We ran r2SCAN with the coupling to phonons on Sc3SiSe2 in C2/c and found that its Sommerfeld coefficient γ in r2SCAN, with any correction for spin-orbit coupling is 5.55 mJ/(mol K²).
When Y incorporated on the Ge sublattice in α-quartz germanium(IV) oxide in P3121 is calculated with PBE0 (remark: Y_Ge can rearrange into a lower defect), the transition level above valence band (0/-1) is 2.15 eV.
We ran HSE06 hybrid DFT on MgZn3O4 in P63mc (temperature: 300) and found that its lattice thermal conductivity in its best direction at 300 K by the Boltzmann equation in HSE06 is 36.36 W/(m K), its mean lattice thermal conductivity with one isotope of each element at 300 K by the Boltzmann equation in HSE06 is 36.07 W/(m K), its share of the heat-carrying phonons' scattering that is by four-phonon collisions at 300 K by the Boltzmann equation in HSE06 is 7.4 %, its free path beyond which half of the heat is carried at 300 K by the Boltzmann equation in HSE06 is 212.9 nm, its lattice thermal conductivity along a at 300 K by the Boltzmann equation in HSE06 is 32.37 W/(m K) and its lattice thermal conductivity along b at 300 K by the Boltzmann equation in HSE06 is 32.37 W/(m K).
We ran r2SCAN meta-GGA on Cu2MnHfS4 in I-42m and found that its rms displacement along one axis at 0 K (Cu) is 0.058 Å, its rms displacement along one axis at 0 K (Mn) is 0.053 Å, its rms displacement along one axis at 0 K (Hf) is 0.036 Å and its rms displacement along one axis at 0 K (S) is 0.053 Å.